## Cu2 Fe1 (P21/m)
BEEF-vdW results
remark: not the ground state
M_tot per f.u.: 0.00 μ_B

## Fe3 Ni2 Te3 (Cmcm)
DFT-r2SCAN results
M_tot per f.u.: 0.00 μ_B

## Cr1 S8 Sc6 (I4/mmm)
r2SCAN+rVV10 results
remark: the magnetic order is undecided
M_tot per f.u.: 3.86 μ_B

## TmMnO3 (Pnma)
DFT-HSE06 results
M_tot per f.u.: 6.0 μ_B

## In2 Nb1 O3 (P1)
DFT-r2SCAN results
M_tot per f.u.: 0.00 μ_B

## PtCOCl2 (I-4m2)
r2SCAN+D4 results
M_tot per f.u.: 0.00 μ_B

## Ba8 Mg3 O24 Ru1 W4 (Pm-3m)
r2SCAN+U results
M_tot per f.u.: 0.00 μ_B

## jacobsite (manganese ferrite)
SCAN results
M_tot per f.u.: 5.00 μ_B

## C15 NdIr2
DFT-PBEsol results
remark: 4f moments left out
M_tot per f.u.: 0.00 μ_B

## Ag1 P1 Se4 Zn1 (I-4)
r2SCAN+rVV10 results
M_tot per f.u.: 0.00 μ_B

## Al1 W1 (P4/nmm)
DFT-PBEsol results
M_tot per f.u.: 0.00 μ_B

## La2FeAlO6 (R-3)
DFT-HSE06 results
remark: other calculations of this phase find no net moment
M_tot per f.u.: 3.0 μ_B